Calculated properties

When monoclinic Y2BrCl5 (space group Pm) is calculated with r2SCAN+rVV10, the conventional cell volume is 195.4 Å³ and the number of formula units Z is 1.
We ran PBE+D3(BJ) on monoclinic NbS2Br2 (space group C2/m) and found that its unit cell volume (20 atoms) is 477.6 Å³ and its volume per atom is 23.88 Å³.
When YAu2 (space group I4/mmm) is calculated with LDA, the unit-cell volume (Z = 2) is 117.8 Å³.
We ran PBEsol on trigonal BaRhTeO6 (space group P312) and found that its unit cell volume is 136.3 Å³, its number of atoms in the cell is 9 and its volume per atom is 15.15 Å³.
We ran PBEsol on tetragonal InAl4N3As2 (space group I-4m2) and found that its cell volume V is 302.2 Å³, its number of atoms in the cell is 20 and its volume per atom is 15.11 Å³.
When rhombohedral dibarium nitride (Ba2N) (space group R-3m) is calculated with rVV10, the unit-cell volume (hexagonal axes, Z = 3) is 314.0 Å³ and the volume per atom is 34.89 Å³.
When PbFCl-type CaFCl is calculated with r²SCAN, the volume of the unit cell (Z = 2) is 102.9 Å³ and the volume per atom is 17.16 Å³.
We ran r²SCAN on tetragonal Mg6AuAg (space group I4/mmm) and found that its unit cell volume (16 atoms) is 317.2 Å³.
We ran r²SCAN on orthorhombic IrPtSi3 (space group Pnma) and found that its volume of the unit cell is 308.2 Å³, its number of formula units Z is 4 and its volume per atom is 15.41 Å³.
We ran r²SCAN on monoclinic Sn2GeSi2 (space group C2/m) and found that its conventional cell volume is 520.6 Å³ and its number of formula units Z is 4.
We ran HSE06 on trigonal Sr2H2Te (space group P-3m1) and found that its volume of the conventional unit cell is 126.9 Å³ and its number of formula units Z is 1.
We ran PET-OMAD-S (machine-learned potential) on Y2SiGe2 (space group C2/m) and found that its unit cell volume is 204.3 Å³, its number of atoms in the cell is 10 and its volume per atom is 20.43 Å³.
When Cu2In2SiGeSe8 (space group C2) is calculated with PBEsol, the conventional cell volume (28 atoms) is 690.5 Å³.
We ran PBEsol on triclinic Sn3SiS4Se4 (space group P1) and found that its volume of the conventional unit cell is 333.7 Å³, its number of formula units Z is 1 and its volume per atom is 27.81 Å³.
When rhombohedral TlMnTe2 (space group R3m) is calculated with r²SCAN, the unit cell volume (hexagonal axes, Z = 3) is 351.0 Å³.
We ran r2SCAN+SOC on half-Heusler ThRhSb and found that its unit-cell volume (Z = 4) is 301.1 Å³.
We ran SevenNet-0 (machine-learned potential) on corundum-type gallium oxide and found that its unit cell volume (hexagonal axes, 30 atoms) is 301.6 Å³.
We ran r²SCAN on tetragonal CsPt2In (space group I-42d) and found that its unit cell volume is 478.1 Å³, its number of atoms in the cell is 16 and its volume per atom is 29.88 Å³.
We ran r²SCAN on cubic cobalt monosilicide (CoSi) (space group Fm-3m) and found that its unit cell volume is 100.1 Å³ and its number of atoms in the cell is 8.
We ran r²SCAN on orthorhombic LuOs2AlC (space group Cmcm) and found that its volume of the unit cell (20 atoms) is 308.8 Å³.
When hexagonal YTeH (space group P6_3/mmc) is calculated with LDA, the unit-cell volume is 110.6 Å³ and the number of formula units Z is 2.
We ran r2SCAN+rVV10 on monoclinic La4BiTe2Se (space group P2/m) and found that its volume of the unit cell is 264.1 Å³ and its number of formula units Z is 1.
We ran PBEsol on PtTe2 (space group P-3m1) and found that its volume of the conventional unit cell is 72.60 Å³ and its number of atoms in the cell is 3.
We ran r²SCAN on Cd4O3Te (space group P-43m) and found that its unit cell volume (Z = 1) is 158.8 Å³.
We ran r²SCAN on rhombohedral double perovskite Ba2BiSbO6 and found that its unit cell volume (hexagonal axes) is 471.6 Å³ and its number of formula units Z is 3.
We ran mBEEF on orthorhombic Cs3TaS2Po2 (space group Fmm2) and found that its unit cell volume is 1517 Å³, its number of formula units Z is 4 and its volume per atom is 47.40 Å³.
When cubic Mn3Fe (space group Pm-3m) is calculated with r²SCAN, the cell volume (4 atoms) is 41.25 Å³.
When wolframite indium niobate is calculated with HSE06, the unit cell volume (Z = 2) is 144.2 Å³.
When orthorhombic Zr4C3O (space group Cmmm) is calculated with r²SCAN, the volume of the conventional unit cell is 205.3 Å³ and the number of atoms in the cell is 16.
We ran r²SCAN on orthorhombic Pd14AgSe (space group Amm2) and found that its cell volume V (32 atoms) is 490.6 Å³.
When orthorhombic calcium magnesium silicide (CaMgSi) (space group Pnma) is calculated with r²SCAN, the volume of the unit cell is 273.4 Å³ and the number of formula units Z is 4.
We ran r²SCAN on orthorhombic Li2ZnTiO4 (space group C222_1) and found that its unit cell volume (Z = 4) is 370.9 Å³.